According to DFT-PBE, yttrium hexaboride [Pm-3m] has a heat of formation of -0.40 eV/atom.

According to r²SCAN+rVV10, BiKP2Se6 [Pc] has a heat of formation of -0.48 eV/atom.

According to DFT-r2SCAN, GeHoPd5 [P4/mmm] has a heat of formation of -0.68 eV/atom.

At the DFT-PBEsol level, LaN2 [Immm] shows a heat of formation of -0.87 eV/atom.